compound  space group  case  functional  remark  result  measured
KTlCl4  I41/a  +4.5% biaxial strain in the (100) plane  HSE  -  calculated smallest direct gap 3.809 eV; energy relative to the unstrained cell 4.621 meV/atom; mean in-plane stress, positive in tension 0.504 GPa  -
ZnAg3  #221  -  HSEsol  -  lowest optical phonon at the zone centre (negative if imaginary) 105.9 cm⁻¹  -
Zr3Ti6CN2  C2/m  +2.4% biaxial strain in the (001) plane, other dimensions held  GGA-PBEsol  -  lowest optical phonon at the zone centre (negative if imaginary) 112.8 cm⁻¹  -
Sn2Cd2Se3Te  #12  at 1 gigapascals  HSE  -  calculated band gap 0.0 eV  -
Na2Cd(PO4)F  #62  -  r²SCAN  -  hole mass (along b) 0.90 m_e; hole mass (along a) 4.6 m_e; hole mass (along c) 46 m_e  -
Hf5Ga3  P63/mcm  -  r²SCAN  -  log moment slope with log volume 1.98; hydrostatic bulk modulus 128 GPa  -
IOCl  #14  -  r2SCAN+rVV10  -  electrons per atom (filled shells, I 5p) 3.4; band centre from the valence band top (filled shells, I 5p) -3.41 eV; electrons per atom (filled shells, Cl 3p) 5.4; band centre from the valence band top (filled shells, Cl 3p) -2.18 eV; electrons per atom (filled shells, O 2p) 4.6; band centre from the valence band top (filled shells, O 2p) -3.56 eV  -
La2Co3RuP4  #115  -  r²SCAN  -  plasma frequency 3.40 eV; rms Fermi velocity 3.86 ×10⁵ m/s; resistivity times mean free path 17.8 ×10⁻¹⁶ Ω m²; lowest plasma frequency 1.76 eV; highest plasma frequency 3.97 eV; resistivity times mean free path along best axis 13.2 ×10⁻¹⁶ Ω m²  -
LiMoOsIn  F-43m  -  r²SCAN  -  formation energy 0.0 eV/atom  -
LaNi4Zn  P-6m2  -  r²SCAN  -  shear modulus 54.4 GPa; Young's modulus 144 GPa; Poisson ratio 0.32; density 8.36 g/cm³; hydrostatic bulk modulus 135 GPa; universal anisotropy index 0.19  -
SiGe(110) on BiI3(01-12)  -  -  r2SCAN+rVV10  -  work of separation 0.71 J/m²; shortest distance across 2.54 Å  -
CsAgScCl6  #5  -  r2SCAN+rVV10  -  electrons per atom (filled shells, Cs 5p) 6.0; band centre from the valence band top (filled shells, Cs 5p) -6.64 eV; electrons per atom (filled shells, Ag 4d) 9.5; band centre from the valence band top (filled shells, Ag 4d) -3.12 eV; electrons per atom (filled shells, Sc 3d) 1.5; electrons per atom (filled shells, Cl 3p) 5.5  -
CrHfF6  #139  -  r2SCAN+U  -  energy above hull 34 meV/atom; density 4.14 g/cm³; formation energy with spin-orbit coupling -3.536 eV/atom  -
K3(SeO4)F  #140  Ba-for-K substitution (Ba_K), 4a site at (0, 0, 0.25)  HSE  further charges may be stable  transition level above valence band (+1/-1) 5.26 eV; transition level below conduction band (+1/-1) 0.95 eV  -
Hf6NbBi2  #189  -  r²SCAN  -  plasma frequency 2.05 eV; rms Fermi velocity 2.15 ×10⁵ m/s; resistivity times mean free path 27.3 ×10⁻¹⁶ Ω m²; lowest plasma frequency 1.94 eV; highest plasma frequency 2.25 eV; resistivity times mean free path along best axis 23.0 ×10⁻¹⁶ Ω m²  -
(H3O)Cr(H5O2)F5·2H2O  #7  -  r2SCAN+U+rVV10  -  mean Bader basin volume (Cr) 7.4 Å³; mean Bader basin volume (O) 18.3 Å³; mean Bader basin volume (H) 1.5 Å³; mean Bader basin volume (F) 14.9 Å³  -
Cu3Au2Ga  #65  -  r²SCAN  -  volume 14 Å³/atom  -
C16H28N2S2Zn  #5  -  r2SCAN+D3(BJ)  -  mean electron effective mass 3.13 m_e  -
CsKLiBi  #160  -  r2SCAN+rVV10  -  formation energy -0.5 eV/atom  -
PbTe(100) on ScAlCO(01-12)  -  -  r2SCAN+rVV10  -  work of separation 0.509 J/m²; shortest distance across 2.53 Å  -
C2H6BaN8O4  #15  neutral H vacancy (V_H), Wyckoff site 8f, x = 0.24, y = 0.43, z = 0.59, H-rich chemical potential  r2SCAN+rVV10  -  unrelaxed formation energy 3.15 eV; change of net moment 1 μB  -
adamite (Zn2(AsO4)(OH))  -  -  HSE  -  calculated band gap 4.2 eV  -
RuPtNi2  #123  (110)-oriented surface, film thickness 7.4 Å  GGA-PBEsol  -  work function 5.2 eV  -
NaScCl4  #60  n-type conduction  HSE06 + spin-orbit coupling  The electrons are so heavy that they may hop rather than move in bands, which the calculation assumes  Seebeck coefficient at 600 K (doping 1e+18 per cm³) -802 μV/K; Seebeck coefficient at 600 K (doping 1e+19 per cm³) -604 μV/K; Seebeck coefficient at 600 K (doping 1e+20 per cm³) -405 μV/K; Seebeck coefficient at 600 K (doping 1e+21 per cm³) -204 μV/K  -
Cu2MgO4  Cmcm  -  r²SCAN  -  mean electron effective mass 1.30 m_e  -
Ta3ZrW2C3  P3m1  -  GGA-PBEsol  -  lowest optical phonon at the zone centre (negative if imaginary) 30.29 cm⁻¹  -
Ca3YZr2N6  #12  -  r²SCAN  -  plasma frequency 2.42 eV; rms Fermi velocity 2.47 ×10⁵ m/s; resistivity times mean free path 23.0 ×10⁻¹⁶ Ω m²; lowest plasma frequency 2.31 eV; highest plasma frequency 2.51 eV; resistivity times mean free path along best axis 21.7 ×10⁻¹⁶ Ω m²  -
Na2AlOsO6  Fm-3m  -  HSE  -  sizes of the largest moments within atomic spheres (Os) 0.41 μB  -
c-Si  -  substitutional Au adjacent to substitutional B (Au_Si–B_Si)  HSE  -  transition level above valence band (+1/0) 0.26 eV; transition level below conduction band (+1/0) 0.88 eV; transition level above valence band (0/-1) 0.56 eV; transition level below conduction band (0/-1) 0.58 eV; transition level above valence band (-1/-2) 1.13 eV; transition level below conduction band (-1/-2) 0.01 eV  -
Mn3Si  Pm-3n  -  OFR2  -  spin polarisation near the Fermi level 43.76 %; largest spin moment on one atom 0.785 μB  Mn3Si (Heusler type, Fm-3m): ordered moment = 2 μB (for Mn, Mn I site, approximate)
SrMgAuGa2  Imm2  -  r²SCAN  -  permittivity at 633 nm (ε1) 7.0; permittivity at 633 nm (ε2) 21  -
Cd5HgS3Te3  #8  -  TPSSh  -  calculated band gap 1.0 eV  -